r²SCAN+U+rVV10 shifted to the HSE06 gap predicts that hexagonal RbMnBr<sub>3</sub> (P6<sub>3</sub>cm, hexagonal) has an onset of direct absorption at 1 per μm of 4.79 eV, a calculated onset above band gap of 0.05 eV, an onset of direct absorption at 10 per μm of 4.95 eV, a direct absorption at 589 nm of 0.00 per μm and an efficiency of an ideal solar cell 0.5 μm thick by direct absorption of 0.0 %.
r²SCAN+rVV10 shifted to the HSE06 gap gives SmTbNBr3 (C2/m) (remark: 4f levels left out) an onset of direct absorption at 1 per μm of 3.32 eV, a calculated onset above band gap of 0.60 eV, an onset of direct absorption at 10 per μm of 4.79 eV, a direct absorption at 589 nm of 0.00 per μm and an efficiency of an ideal solar cell 0.5 μm thick by direct absorption of 1.5 %.
r²SCAN shifted to the HSE06 gap predicts that monoclinic Li<sub>2</sub>HgP<sub>4</sub>O<sub>12</sub> (P2<sub>1</sub>/c, monoclinic) has an onset of direct absorption at 1 per μm of 5.56 eV, a calculated onset above band gap of 0.31 eV, an onset of direct absorption at 10 per μm of 6.67 eV, a direct absorption at 589 nm of 0.00 per μm and an efficiency of an ideal solar cell 0.5 μm thick by direct absorption of 0.0 %.
r²SCAN shifted to the HSE06 gap gives orthorhombic CuGa<sub>2</sub>O(SeO<sub>3</sub>)<sub>3</sub> (Pmna, orthorhombic) an onset of direct absorption at 1 per μm of 3.52 eV, a calculated onset above band gap of 0.12 eV, a direct absorption at 589 nm of 0.00 per μm and an efficiency of an ideal solar cell 0.5 μm thick by direct absorption of 1.1 %.
r²SCAN+rVV10 shifted to the HSE06 gap gives rhombohedral NpO<sub>2</sub>F<sub>2</sub> (R-3m, rhombohedral) an onset of direct absorption at 1 per μm of 4.32 eV, a calculated onset above band gap of 0.71 eV, an onset of direct absorption at 10 per μm of 6.58 eV, a direct absorption at 589 nm of 0.00 per μm and an efficiency of an ideal solar cell 0.5 μm thick by direct absorption of 0.0 %.
r²SCAN shifted to the HSE06 gap + spin-orbit coupling gives monoclinic BiGaO<sub>3</sub> (Cm, monoclinic) an onset of direct absorption at 1 per μm of 3.74 eV, a calculated onset above band gap of 0.70 eV, an onset of direct absorption at 10 per μm of 4.25 eV, a direct absorption at 589 nm of 0.00 per μm and an efficiency of an ideal solar cell 0.5 μm thick by direct absorption of 0.3 %.
r²SCAN+rVV10 shifted to the HSE06 gap gives triclinic C<sub>25</sub>H<sub>28</sub>O<sub>4</sub> (P1, triclinic) an onset of direct absorption at 1 per μm of 4.49 eV, a calculated onset above band gap of 0.16 eV, an onset of direct absorption at 10 per μm of 4.67 eV, a direct absorption at 589 nm of 0.00 per μm and an efficiency of an ideal solar cell 0.5 μm thick by direct absorption of 0.0 %.
r²SCAN shifted to the HSE06 gap gives RaSrF4 (I41/amd) an onset of direct absorption at 1 per μm of 8.39 eV, a calculated onset above band gap of 0.31 eV, an onset of direct absorption at 10 per μm of 9.00 eV, a direct absorption at 589 nm of 0.00 per μm and an efficiency of an ideal solar cell 0.5 μm thick by direct absorption of 0.0 %.
r²SCAN shifted to the HSE06 gap gives orthorhombic Ag<sub>2</sub>ZnF<sub>4</sub> (Pbam, orthorhombic) an onset of direct absorption at 1 per μm of 3.62 eV, a calculated onset above band gap of 0.95 eV, an onset of direct absorption at 10 per μm of 4.90 eV, a direct absorption at 589 nm of 0.00 per μm and an efficiency of an ideal solar cell 0.5 μm thick by direct absorption of 1.0 %.
r²SCAN+U shifted to the HSE06 gap gives rhombohedral LuUO<sub>4</sub> (R-3m, rhombohedral) an onset of direct absorption at 1 per μm of 2.93 eV, a calculated onset above band gap of 0.25 eV, an onset of direct absorption at 10 per μm of 4.63 eV, a direct absorption at 589 nm of 0.00 per μm and an efficiency of an ideal solar cell 0.5 μm thick by direct absorption of 4.9 %.
r²SCAN+U shifted to the HSE06 gap predicts that orthorhombic Cs<sub>2</sub>CoO<sub>3</sub> (Cmce, orthorhombic) has an onset of direct absorption at 1 per μm of 3.09 eV, a calculated onset above band gap of 0.05 eV, an onset of direct absorption at 10 per μm of 3.10 eV, a direct absorption at 589 nm of 0.00 per μm and an efficiency of an ideal solar cell 0.5 μm thick by direct absorption of 3.5 %.
r²SCAN+rVV10 shifted to the HSE06 gap predicts that rhombohedral RbNa<sub>2</sub>SbBr<sub>6</sub> (R3, rhombohedral) has an onset of direct absorption at 1 per μm of 4.00 eV, a calculated onset above band gap of 0.03 eV, an onset of direct absorption at 10 per μm of 4.00 eV, a direct absorption at 589 nm of 0.00 per μm and an efficiency of an ideal solar cell 0.5 μm thick by direct absorption of 0.0 %.
r²SCAN shifted to the HSE06 gap gives NaGa(SeO4)2 (C2/m) an onset of direct absorption at 1 per μm of 5.43 eV, a calculated onset above band gap of 0.66 eV, an onset of direct absorption at 10 per μm of 6.19 eV, a direct absorption at 589 nm of 0.00 per μm and an efficiency of an ideal solar cell 0.5 μm thick by direct absorption of 0.0 %.
r²SCAN shifted to the HSE06 gap gives tetragonal NaHoWO<sub>4</sub>(SeO<sub>4</sub>) (I-4, tetragonal) (remark: 4f levels left out) an onset of direct absorption at 1 per μm of 6.03 eV, a calculated onset above band gap of 0.01 eV, an onset of direct absorption at 10 per μm of 6.13 eV, a direct absorption at 589 nm of 0.00 per μm and an efficiency of an ideal solar cell 0.5 μm thick by direct absorption of 0.0 %.
r²SCAN shifted to the HSE06 gap gives rhombohedral Cs<sub>2</sub>(AsF<sub>6</sub>)Cl (R-3m, rhombohedral) an onset of direct absorption at 1 per μm of 5.14 eV, a calculated onset above band gap of 0.17 eV, an onset of direct absorption at 10 per μm of 7.40 eV, a direct absorption at 589 nm of 0.00 per μm and an efficiency of an ideal solar cell 0.5 μm thick by direct absorption of 0.0 %.
r²SCAN+rVV10 shifted to the HSE06 gap predicts that C8H17N3O4 (P21) has an onset of direct absorption at 1 per μm of 6.27 eV, a calculated onset above band gap of 0.09 eV, an onset of direct absorption at 10 per μm of 6.68 eV, a direct absorption at 589 nm of 0.00 per μm and an efficiency of an ideal solar cell 0.5 μm thick by direct absorption of 0.0 %.